Computed values

CoNi5Pd12 (Cmmm) | DFT-r2SCAN | cell volume per atom: 13.7 Å3/atom
Cd2Se7O16 (P1, triclinic) | DFT-r2SCAN | G: 11 GPa | Young's modulus of elasticity: 29 GPa
1T-platinum disulphide | r2SCAN+rVV10 | G: 35.4 GPa | Young's modulus of elasticity: 86.0 GPa | lateral contraction ratio ν: 0.21 | calculated density: 7.68 g/cc | incompressibility K: 24.2 GPa | universal anisotropic index: 7.0; vs measured: density = 7.66 g/cm³ (hexagonal, powder)
Ca2Au4Ga3Al (P-4m2) | DFT-r2SCAN | ε2 at 3 eV excluding the intraband (Drude) term: 5.7 | ε2 at 5 eV excluding the intraband (Drude) term: 5.7
glassy silicon-nitrogen-oxygen (36.4 at.% Si, 18.2 at.% N and 45.5 at.% O), Te_Si center, mean across sites | DFT-HSE06 (remark: this method failed its lab check in oxides; a learned potential made the glass; HSE06 spreads holes too much in silica) | (-1/0) defect level above the top of the valence band: 3.81 eV | (-1/0) defect level below the bottom of the conduction band: 1.64 eV
KGaPo2 (I4/mcm, tetragonal) | r2SCAN+rVV10 | number of 6p electrons per polonium atom in filled states: 4.5 | mean energy of the filled polonium 6p states measured from the valence band edge: -1.72 eV
Gd2Sc2Ge2O (I4/mmm) | DFT-r2SCAN | Drude plasma energy ħΩ_p: 2.25 eV | root-mean-square Fermi velocity: 3.80 ×10⁵ m/s | λ × ρ0: 38.2 ×10⁻¹⁶ Ω m² | minimum plasma frequency: 1.83 eV | highest plasma frequency ωp in any direction: 2.44 eV | resistivity scaling figure of merit ρλ for the best axis: 33.6 ×10⁻¹⁶ Ω m²
CdMg6S7 (R3m, rhombohedral) | DFT-r2SCAN | lowest zone-centre optic mode frequency (negative when imaginary): 32.17 cm⁻¹
La8Si5As (I-4, tetragonal), V_La[0] center (site 1 of 2), 28-atom supercell, elemental reference states | DFT-PBEsol | energy of formation: 3.00 eV
Mg2Sc3TiS8 (R-3m) | DFT-r2SCAN | Sc quadrupolar coupling constant CQ (absolute value): 2.27 MHz | highest-frequency Sc NQR line: 0.474 MHz | Vzz(Ti): -6.99 ×10²¹ V/m² | EFG asymmetry parameter η at the Ti site: 0.00 | Ti quadrupolar coupling constant CQ (absolute value): 41.7 MHz | highest-frequency Ti NQR line: 8.94 MHz
Mg2Cu6Ga5 (Pm-3, cubic) | DFT-r2SCAN | heat of formation: -0.19 eV/atom
YPt2B2C (I4/mmm), (110) surface | DFT-r2SCAN | WF: 4.36 eV
Sr2Pd4PtGe3 (P-4m2, tetragonal) | DFT-r2SCAN | mean atoms-in-molecules (AIM) charge on Sr: 1.42 e | mean atoms-in-molecules (AIM) charge on Pd: -0.57 e | mean atoms-in-molecules (AIM) charge on Pt: -0.72 e | mean atoms-in-molecules (AIM) charge on Ge: 0.06 e
Ga5As3Sb2 (Cm, monoclinic), Te_Sb center, 1/6 substitution | DFT-HSE06 | computed largest energy gap near the Fermi level: 0.567 eV | computed energy gap between occupied and unoccupied states: 0.000 eV; vs measured: GaAs0.6Sb0.4 (alloy, F-43m): band gap = 0.95 eV (298 K, E0 transition; flash-evaporated films and bulk samples, optical measurement)
Ba2Pd2GaAl (Ibam) | r2SCAN+rVV10 | colour parameter L*: 83 | CIELAB a*: 1 | b* (CIELAB color): 3 | CIELAB chroma: 3
Ag2CdSiSe4 (I-42m), N on Se's site, in the growth that favours it most | r2SCAN+rVV10 with HSE06 band edges (remark: further charges may be stable) | formation energy (charge -1, Fermi level at VBM): 3.54 eV